{"compound": "ZnCo2O4", "space_group": "Fd-3m", "method": "PBEsol, harmonic", "lowest Γ-point optical phonon frequency (PBEsol, negative if imaginary) [cm^-1]": 176, "highest Γ-point phonon frequency without LO-TO splitting (PBEsol) [cm^-1]": 698, "lowest phonon frequency at cell-doubling q-points (PBEsol, negative if imaginary) [cm^-1]": 107, "largest imaginary phonon frequency from PBEsol (shown as negative, 0 if none) [cm^-1]": 0, "maximum phonon frequency (PBEsol) [cm^-1]": 698, "average phonon frequency (PBEsol) [cm^-1]": 424, "experimental value": "ZnCo2O4 (spinel, Fd-3m): highest zone-centre phonon 686.31 cm⁻¹ (A1g, Raman-active modes only, cation-disordered electrodeposited film)"}
{"compound": "As₂CsIn₄", "space_group": "I4/mmm, #139", "system": "element: Cs", "method": "PBEsol, harmonic", "lowest Γ-point optical phonon frequency (PBEsol, negative if imaginary) [cm^-1]": 12, "highest Γ-point phonon frequency without LO-TO splitting (PBEsol) [cm^-1]": 214, "lowest phonon frequency at cell-doubling q-points (PBEsol, negative if imaginary) [cm^-1]": 4, "largest imaginary phonon frequency from PBEsol (shown as negative, 0 if none) [cm^-1]": 0, "maximum phonon frequency (PBEsol) [cm^-1]": 219, "average phonon frequency (PBEsol) [cm^-1]": 98}